Crystal & Space group & Method & Result \\
\hline
TiV$_{4}$Mn$_{5}$ & No. 123 & DFT-r2SCAN & mean Bader charge (Ti) 1.11 e; mean Bader charge (V) 0.61 e; mean Bader charge (Mn) -0.71 e \\
ScNb$_{2}$O$_{6}$ & No. 14 & DFT-r2SCAN & mean Bader charge (Sc) 2.13 e; mean Bader charge (Nb) 2.73 e; mean Bader charge (O) -1.26 e \\
Sc2RhGa5 & I4/mmm & DFT-r2SCAN & mean Bader charge (Sc) 1.46 e; mean Bader charge (Rh) -1.04 e; mean Bader charge (Ga) -0.38 e \\
Cu$_{6}$OF$_{11}$ & No. 1 & DFT-r2SCAN & mean Bader charge (Cu) 1.45 e; mean Bader charge (O) -0.94 e; mean Bader charge (F) -0.70 e \\
Cs$_{2}$KGeBr$_{5}$ & No. 36 & r²SCAN+rVV10 & mean Bader charge (Cs) 0.84 e; mean Bader charge (K) 0.85 e; mean Bader charge (Ge) 0.98 e; mean Bader charge (Br) -0.70 e \\
CaZr$_{2}$Zn$_{9}$ & No. 166 & DFT-r2SCAN & mean Bader charge (Ca) 1.35 e; mean Bader charge (Zr) 1.20 e; mean Bader charge (Zn) -0.42 e \\
AuSnNb$_{2}$S$_{4}$ & No. 164 & DFT-r2SCAN & mean Bader charge (Au) 0.17 e; mean Bader charge (Sn) 0.43 e; mean Bader charge (Nb) 1.55 e; mean Bader charge (S) -0.93 e \\
BaY3F11 & P-1 & DFT-r2SCAN & mean Bader charge (Ba) 1.74 e; mean Bader charge (Y) 2.42 e; mean Bader charge (F) -0.82 e \\